First-principles data

With HSE06, we obtain for C<sub>4</sub>Cs<sub>3</sub>F<sub>4</sub>O<sub>12</sub>Pb<sub>5</sub>PoRb [R3m] a theoretical bandgap of 2.47 eV.